Calculated properties

Within DFT (r2SCAN), RbNb(AsO4)2 (space group No. 12) is found to have a rigidity modulus of 17.7 GPa, a Young's modulus of 44.1 GPa, a Poisson coefficient of 0.25, a density ρ of 3.75 g/cm^3, an inverse volume compressibility of 19.6 GPa and a universal elastic anisotropy index of 3.7.
LiGdCl4 (space group No. 88) was studied in DFT (r2SCAN), where its rigidity modulus equals 12.9 GPa, its Young's modulus equals 35.1 GPa, its Poisson coefficient equals 0.36, its density ρ equals 3.68 g/cm^3, its inverse volume compressibility equals 41.9 GPa and its universal elastic anisotropy index equals 2.3.
Sc2In2N (space group R-3m) was studied in DFT (r2SCAN), where its rigidity modulus equals 38 GPa and its Young's modulus equals 101 GPa.
LaScGe2O7 (space group No. 5) was studied in DFT (r2SCAN), where its rigidity modulus equals 49.5 GPa, its Young's modulus equals 131 GPa, its Poisson coefficient equals 0.32, its density ρ equals 4.85 g/cm^3, its inverse volume compressibility equals 115 GPa and its universal elastic anisotropy index equals 1.4.
Ba2Au2Al (space group No. 12) was studied in DFT (r2SCAN), where its rigidity modulus equals 10.4 GPa, its Young's modulus equals 28.1 GPa, its Poisson coefficient equals 0.35, its density ρ equals 7.56 g/cm^3, its inverse volume compressibility equals 29.0 GPa and its universal elastic anisotropy index equals 1.5.
Zr2NH2 (space group P-3m1) was studied in DFT (r2SCAN), where its rigidity modulus equals 86 GPa and its Young's modulus equals 223 GPa.
Within r2SCAN+rVV10, GeSi5 (space group No. 164) is found to have a rigidity modulus of 67 GPa and a Young's modulus of 162 GPa.
Co2Ni (space group No. 62) was studied in DFT (r2SCAN), where its rigidity modulus equals 98 GPa and its Young's modulus equals 255 GPa.
Ge(TeO3)2 (space group No. 14) was studied in DFT (r2SCAN), where its rigidity modulus equals 25.4 GPa, its Young's modulus equals 62.4 GPa, its Poisson coefficient equals 0.23, its density ρ equals 5.10 g/cm^3, its inverse volume compressibility equals 35.5 GPa and its universal elastic anisotropy index equals 2.7.
Within r2SCAN+rVV10, NaLiMgGe (space group F-43m) is found to have a rigidity modulus of 30 GPa and a Young's modulus of 72 GPa.
Fe8Si (space group No. 12) was studied in DFT (r2SCAN), where its rigidity modulus equals 80 GPa and its Young's modulus equals 210 GPa.
LaYIn2 (space group No. 225) was studied in DFT (r2SCAN), where its rigidity modulus equals 25.1 GPa, its Young's modulus equals 65.5 GPa, its Poisson coefficient equals 0.31, its density ρ equals 6.61 g/cm^3, its inverse volume compressibility equals 56.2 GPa and its universal elastic anisotropy index equals 3.6.